crystal & symmetry & system & functional & remark & largest atomic shift in the host crystal [angstrom] \\
\hline
calcium aluminum silicon nitride & P2$_{1}$, no. 4 & neutral He$_{i}$ defect, 36-site supercell & HSE06 & - & 0.153 \\
Na$_{2}$NiCrF$_{7}$ & Imma, no. 74 & neutral V$_{F}$ defect (next to 1 Cr), 44-site supercell & r²SCAN & not the ground state & 0.370 \\
MgRhIn$_{2}$ & Cmcm, no. 63 & neutral N$_{i}$ defect, 24-site supercell & r²SCAN & - & 0.217 \\
Cd$_{2}$OS & Cmc2$_{1}$, no. 36 & neutral V$_{Cd}$ defect (4-fold site), 32-site supercell & r²SCAN & - & 0.366 \\
YTiNO$_{2}$ & I2$_{1}$2$_{1}$2$_{1}$, no. 24 & neutral V$_{N}$ defect, 40-site supercell & r²SCAN & - & 0.130 \\